Simulation summary

crystal	symmetry	system	functional	remark	result
Li7Pb2	P-3m1	-	r2SCAN	-	DOS at EF with SOC 0.20 per eV per atom
C16H30Si2	P-1	-	HSE06+D3(BJ)	-	computed band gap Eg 4.95 eV
Cs2NiP2S6	P2_1/c	neutral S-on-P antisite defect, 44-atom supercell	PBEsol	doubtful	computed width of the largest electronic gap close to EF 0.233 eV
Li5NpN4	Immm	-	r2SCAN	-	effective mass of holes in the a direction 0.60 m_e; effective hole mass along the crystallographic c axis 0.89 m_e; hole effective mass along the b axis 3.5 m_e
Mg2P2Se6	R-3	substitutional I on the Se site, in the growth environment that most promotes this defect	r2SCAN+rVV10 with HSE06 band edges	-	energy of formation for net charge +1 with the electron chemical potential at the VBM 0.45 eV; energy of formation for net charge 0 with the electron chemical potential at the VBM 2.00 eV; energy of formation for net charge -1 with the electron chemical potential at the VBM 3.98 eV
Mo2Pd3	I4/mmm	(110) surface, 7.7 Å film	r2SCAN	-	N(E) within ~0.2 eV of EF 0.869 states/eV per atom
Cu2ZnSnSe3S	Cm	-	r2SCAN	-	Cu–S nearest-neighbor distance 2.27 angstrom; Zn–S nearest-neighbor distance 2.36 angstrom; Cu–Se nearest-neighbor distance 2.42 angstrom; Sn–S nearest-neighbor distance 2.48 angstrom
TiNi2Si	P63/mmc	-	r2SCAN	-	phonon resistivity ρph perpendicular to c at T = 300 K 30.60 μΩ cm; c-axis electron-phonon resistivity at 300 K 82.13 μΩ cm; electron-phonon coupling parameter 0.407; electron MFP at 300 K 6.520 nm
TiCrSi	P-62m	-	r2SCAN	-	electric field gradient Vzz at Ti 1.39 ×10²¹ V/m²; EFG asymmetry (Ti) 0.11; modulus of the titanium nuclear quadrupole coupling e²Qq/h 8.30 MHz; highest-frequency Ti NQR line 1.78 MHz; electric field gradient Vzz at Cr 3.70 ×10²¹ V/m²; EFG asymmetry (Cr) 0.03
FeHgSn2	Aea2	-	r2SCAN	-	largest local moment 2.68 μ_B; magnetic polarization J 0.00 T; abs(P(EF)) 0.00 %; FM stabilisation energy against the most favourable competing order -17 meV per magnetic atom
YbCuAs2	P4/nmm	-	r2SCAN	-	hydrostatic bulk modulus 78.3 GPa
LaRuAl5	P4/mmm	-	r2SCAN	-	C11 187 GPa; C12 36.6 GPa; C13 46.7 GPa; C33 176 GPa; C44 69.1 GPa; C66 54.8 GPa